Calculated properties

Formula & Symmetry & Functional & Result \\
\hline
TiSi2S4Cl3 & Imma, orthorhombic & r2SCAN+rVV10 & volume of the conventional unit cell (Z = 4) 1001 Å³ \\
Hf2CBi & P63/mmc, hexagonal & r2SCAN meta-GGA & unit-cell volume 145.1 Å³; number of formula units Z 2 \\
YSc2InN4 & R-3m, rhombohedral & TPSS & unit cell volume (hexagonal axes, Z = 3) 302.9 Å³ \\
CuNiSn & P-62m & GGA-PBEsol & unit-cell volume 130.5 Å³; number of atoms in the cell 9 \\
Ba2Y2S5 & I4/mmm, tetragonal & r2SCAN meta-GGA & cell volume V 546.5 Å³; number of atoms in the cell 18; volume per atom 30.36 Å³ \\
Nb11RuSi24 & C222 & r2SCAN meta-GGA & unit cell volume (72 atoms) 1084 Å³; volume per atom 15.06 Å³ \\
Ni3Fe & R-3m, rhombohedral & MACE-MPA-0 (machine-learned potential) & unit-cell volume (hexagonal axes, 12 atoms) 134.1 Å³ \\
β-quartz germanium dioxide & - & GGA-PBEsol & volume of the unit cell 147.8 Å³; number of atoms in the cell 9; volume per atom 16.43 Å³ \\